Crystal	Case	Theory	Remark	Potential step from the dopant (rise of SiO2's bands against Si's) [eV]
Al substituting for Si at the Si(001)/SiO₂ interface (rough model)	2D concentration of 1.69×10¹⁴ atoms per cm²	HSE	a nearly equal site gives another shift; includes band bending; an idealized interface; this method failed its lab check	0.46